Simulation summary

Task: estimate the PET-OMat-S (machine-learned potential) result for rock salt niobium monocarbide [Fm-3m, no. 225] (+0.8% equibiaxial strain in (111)).
Answer: ΔE vs. the undeformed cell 1.804 meV/atom and mean in-plane stress σ<sub>∥</sub> (positive = tensile) 3.289 GPa

Q: What does r2SCAN+U give for CrReO3F3 [P1]?
A: The volume per atom is 12.6 Å³/atom.

Q: What does PBEsol give for TaNbCN [P3m1, no. 156]?
A: The volume per atom is 11.1 Å³/atom.

Q: What does r²SCAN give for LaY<sub>2</sub>MnO [P4/mmm, no. 123]?
A: The ρ is 5.58 g/cm^3, the energy above the convex hull of competing phases is 110 meV/atom, the energy of cohesion is 4.85 eV per atom and the DOS at the Fermi level is 0.81 per eV per atom.